Calculated properties

| Compound | Space group | Functional | Remark | Result |
|---|---|---|---|---|
| MgTaO3(OH) | #6 | r2SCAN | - | cell volume V (7 atoms) 69.86 Å³; volume per atom 9.980 Å³ |
| AlCl2F | #71 | r2SCAN+rVV10 | - | cell volume V (Z = 2) 143.7 Å³ |
| C6H11NO2 | #2 | rVV10 | doubtful: the cell isn't fully relaxed | cell volume V (40 atoms) 305.1 Å³ |
| NaCuV2O6 | #15 | r2SCAN | - | cell volume V 497.2 Å³; number of atoms in the cell 40 |
| Sr3Ca5As4 | #5 | SOGGA | - | cell volume V 678.9 Å³; number of atoms in the cell 24 |
| Mn2FeB2 | #65 | r2SCAN | - | cell volume V (Z = 2) 90.60 Å³; volume per atom 9.060 Å³ |
| KTlBi2S4 | #10 | r2SCAN | - | cell volume V 218.4 Å³; number of atoms in the cell 8; volume per atom 27.30 Å³ |
| La5Re2O12 | #12 | r2SCAN | - | cell volume V 585.2 Å³; number of formula units Z 2 |
| Rb2Pb2S3 | #12 | BEEF-vdW | - | cell volume V (14 atoms) 501.9 Å³; volume per atom 35.85 Å³ |
| Hg3SSe2 | #36 | r2SCAN+rVV10 | - | cell volume V (24 atoms) 668.0 Å³; volume per atom 27.83 Å³ |
| Zr6N5O | #12 | r2SCAN | - | cell volume V 290.1 Å³; number of atoms in the cell 24; volume per atom 12.09 Å³ |
| InBAsP | Pmm2 | PBE | - | cell volume V (Z = 1) 77.59 Å³ |